Computed values

Compound	Symmetry	Functional	Result
P2O5	Pmn21	r2SCAN+rVV10	M$_{tot}$ 0.00 μB per formula unit
KNiVS4	P42/mnm	r2SCAN+U+rVV10	magnetic moment per formula unit 0.00 μB